r2SCAN gives NiInC (P-3m1) a volume of the conventional unit cell of 1059 Å³ and a number of atoms in the cell of 72. PBEsol gives GeMgS2 (#166) a conventional cell volume (hexagonal axes) of 222.9 Å³ and a number of atoms in the cell of 12. PBE predicts that Al2NbRu4Ti (#123) has a unit cell volume of 115.4 Å³, a number of atoms in the cell of 8 and a volume per atom of 14.43 Å³. PET-OMat-S (machine-learned potential) gives Cu9LiPd2 (#164) a volume of the unit cell of 150.5 Å³, a number of atoms in the cell of 12 and a volume per atom of 12.54 Å³. r2SCAN gives CaPt2Al2 (I4/mmm) a volume of the unit cell of 187.1 Å³ and a number of formula units Z of 2. r2SCAN gives H4Rb2Sn (#11) a unit cell volume of 317.9 Å³ and a number of formula units Z of 2. PET-MAD-S 1.6 (machine-learned potential) gives GeIn4SSb2 (#121) a unit-cell volume of 499.5 Å³, a number of atoms in the cell of 16 and a volume per atom of 31.22 Å³. r2SCAN gives AlAu3Mn (#11) a volume of the unit cell of 163.9 Å³ and a number of atoms in the cell of 10. PBEsol gives AlCuNi2 (#123) a volume of the conventional unit cell of 44.64 Å³ and a number of atoms in the cell of 4. PBEsol gives Te3Ti2 (#163) a conventional cell volume of 474.3 Å³ and a number of formula units Z of 4. PBE gives Os5Si6Ti5W2 (#1) a volume of the unit cell (18 atoms) of 261.0 Å³. r2SCAN+rVV10 gives BaTh2Se6 (Immm) a unit cell volume of 513.9 Å³ and a number of formula units Z of 2. PET-OMat-S (machine-learned potential) predicts that Ru2Sn2Th (#139) has a cell volume (Z = 2) of 218.6 Å³. BEEF-vdW gives Zr3GeO8 (Pmmm) a conventional cell volume of 149.2 Å³, a number of atoms in the cell of 12 and a volume per atom of 12.44 Å³. r2SCAN predicts that Al2Tc (#70) has a volume of the unit cell of 344.2 Å³ and a number of atoms in the cell of 24. PBEsol predicts that BaSrHfPbO6 (F-43m) has a conventional cell volume (40 atoms) of 586.2 Å³. r2SCAN predicts that Sr3Hf2TiPt6 (Cmmm) has a unit cell volume (24 atoms) of 501.1 Å³. r2SCAN gives DyP2Pt8 (#12) a unit cell volume (22 atoms) of 356.4 Å³. r2SCAN predicts that BiPd (#194) has a volume of the unit cell (4 atoms) of 90.68 Å³. r2SCAN predicts that Y3NiAl2Si3 (Amm2) has a conventional cell volume (18 atoms) of 340.2 Å³. PBEsol predicts that WB (P21/m) has a volume of the unit cell of 41.05 Å³, a number of formula units Z of 2 and a volume per atom of 10.26 Å³. HSE06 gives F2O3Sr2Ti (#129) a unit cell volume (Z = 2) of 224.7 Å³ and a volume per atom of 14.04 Å³. PBEsol predicts that ordered Cd0.8Zn0.2S0.6Se0.4 (#160) has a unit cell volume (hexagonal axes) of 749.3 Å³ and a number of atoms in the cell of 30. r2SCAN+SOC predicts that MoNScSn (#164) has a unit cell volume (8 atoms) of 126.7 Å³. HSE06 predicts that RbTmW2O8 (rubidium thulium double tungstate) (#164) has a volume of the conventional unit cell (Z = 1) of 242.2 Å³. AM05 gives Ag9BiInSb (#156) a volume of the unit cell (Z = 1) of 227.6 Å³. LAK predicts that ordered Ta0.5Nb0.5Mo (#47) has a unit cell volume of 69.90 Å³, a number of atoms in the cell of 4 and a volume per atom of 17.48 Å³. r2SCAN predicts that AgI5Li4 (#160) has a unit cell volume (hexagonal axes, Z = 3) of 1005 Å³ and a volume per atom of 33.51 Å³. r2SCAN+D4 predicts that B10C10Li9 (#166) has a volume of the conventional unit cell (hexagonal axes, Z = 3) of 662.1 Å³ and a volume per atom of 7.610 Å³. r2SCAN gives K4O4Pb (#2) a volume of the unit cell (Z = 2) of 374.6 Å³. PBEsol gives Zr3NiPdCuAl3 (P-6) a unit-cell volume of 147.3 Å³, a number of formula units Z of 1 and a volume per atom of 16.36 Å³. PBE gives ordered Mg0.5Zn0.5SiO3 (#15) a cell volume V of 455.2 Å³ and a number of atoms in the cell of 40.